Computed values

formula  symmetry  functional  total magnetization [μB per formula unit]
wurtzite-derived Mg2SbN3  Cmc21  r²SCAN  0.00
FeLu3N4  Pmmm  r²SCAN  0.00